Calculated properties

| formula | space group | case | theory | remark | result |
|---|---|---|---|---|---|
| tetragonal FeRh₂Si | P4/mmm | - | r²SCAN | - | total magnetic moment per atom 0.94 μB per atom |
| monoclinic Sc₄SbTe₄ | C2/m | - | r²SCAN | - | lowest optical-branch frequency at the BZ center (negative for an imaginary mode) 63.78 1/cm |
| monoclinic ordered Zr₀.₅Ti₀.₅Ni | P2₁/m | - | r²SCAN | - | orbital-resolved DOS at EF for Zr 4d (eV⁻¹ per Zr atom) 0.68; orbital-resolved DOS at EF for Ti 3d (eV⁻¹ per Ti atom) 0.75; orbital-resolved DOS at EF for Ni 3d (eV⁻¹ per Ni atom) 0.24 |
| rhombohedral AlZnAsS | R3m | - | r²SCAN | - | centre of the most intense infrared absorption band 382 1/cm; maximum IR mode intensity 522 km/mol; summed IR intensity ΣI_IR 1384 km/mol; highest polar LO phonon frequency 454 1/cm |
| rhombohedral Sn₃ZrSe₈ | R3̄m | - | r²SCAN+D3(BJ) | - | mass density 5.609 g cm⁻³; mean nearest-neighbor separation 2.707 angstrom; lattice constant a 7.648 angstrom; unit-cell parameter c 18.92 angstrom; mean Sn–neighbor distance (6 nearest neighbors) 2.713 angstrom; mean Zr–neighbor distance (6 nearest neighbors) 2.712 angstrom |
| YWN3 | R3c | at 300 K | r²SCAN | - | third- to second-order force ratio F3/F2 in percent at classical thermal displacements 14; four-phonon share of heat-carrying phonon scattering in per cent 4; tunnelling contribution as a percentage of thermal conductivity 6 |
| rhombohedral ZnGaInO₄ | R3m | uniaxial [112̄0] strain of -4.5% | GGA-PBEsol | - | lowest optical-branch frequency at the BZ center (negative for an imaginary mode) 81.90 1/cm |
| Y2Fe2Si2C | C2/m | (001) surface, ending in YSi over Fe | r²SCAN | - | work function 3.13 eV |
| CsNCO | R3m | - | LAK | - | ΔHf -1.13 eV atom⁻¹ |
| cubic Ga₆Mg₂₂Sr | Fm3̄m | - | r²SCAN | - | principal EFG component Vzz at the Sr site 0.00 ×10²¹ V/m²; principal EFG component Vzz at the Ga site -2.73 ×10²¹ V/m²; ηQ(Ga) 0.00; magnitude of e²qQ/h at the Ga site 11.3 MHz; highest Ga NQR frequency 5.64 MHz |
| tetragonal USbBi | P4/nmm | - | r²SCAN | - | V/N 29.7 Å³ per atom |
| NaOsF6 | R-3 | - | GGA-PBEsol | - | lowest optical-branch frequency at the BZ center (negative for an imaginary mode) -70.51 1/cm |
| tetragonal Nb₉O₂₅P(100) slab | I4̄ | outermost layer half a plane of O, subsurface NbO₂ | r²SCAN | - | perpendicular relaxation of the outermost oxygen atoms away from the slab's central plane 0.06 angstrom |
| orthorhombic RhRu₃ | Pmm2 | - | HSE | doubtful: it includes the strain energy of another functional's geometry | ΔHf 0.02 eV atom⁻¹ |
| In2TeS2 | R3m | - | r²SCAN+rVV10 | - | total magnetic moment per atom 0.00 μB per atom |
| Co2S3 | R-3 | - | r²SCAN | - | magnetic transition temperature from mean-field theory (MFT) 140 K |
| tetragonal AlIn₂As₃ | I4̄m2 | silicon substitutional on aluminum, in the growth environment that most promotes this defect | r²SCAN+rVV10 with HSE06 band edges | - | formation energy for EF in the middle of the band gap 0.35 eV |
| orthorhombic Cu₂Rb₃Cl₇ | Ccce | - | r²SCAN+rVV10 | - | average self-force constant of Rb 29 N/m; average self-force constant of Cu 114 N/m; average self-force constant of Cl 60 N/m |
| rhombohedral AlPd₆Sr₂As | R3̄m | - | r²SCAN | - | elastic stiffness C11 139 GPa; elastic stiffness C12 68.0 GPa; elastic stiffness C13 75.2 GPa; elastic stiffness C33 100 GPa; elastic stiffness C44 14.1 GPa; elastic stiffness C14 -8.6 GPa |
| ZnInPS | R3m | Al on Zn's site, in the growth that favours it most | r²SCAN with HSE06 band edges | - | formation energy for EF in the middle of the band gap 0.10 eV |
| monoclinic SnZnCa | C2/m | - | r²SCAN+SOC | - | electronic density of states near the Fermi level (within about 0.2 eV) 0.318 states/eV per atom |
| monoclinic InAtBr₂ | C2/m | - | r²SCAN shifted to the HSE06 gap+SOC | - | static refractive index n(0) 2.25; clamped-ion dielectric permittivity ε(∞) 5.08; n(589 nm) 2.59; long-wavelength Δn 0.247; birefringence (λ = 589 nm) 0.598; direct absorption onset at α = 1 μm⁻¹ 2.06 eV |
| hexagonal AlTaZr₂C₂ | P6₃/mmc | - | r²SCAN | - | mass density 7.64 g cm⁻³; energy relative to the most stable decomposition products 41 meV/atom; crystal binding energy relative to isolated atoms 7.15 eV atom⁻¹; electronic density of states at the Fermi level N(EF) 0.39 per eV per atom |
| V5Si3N | P63/mcm | (10-11) surface | r²SCAN | - | E_surf 2.39 J m-2 |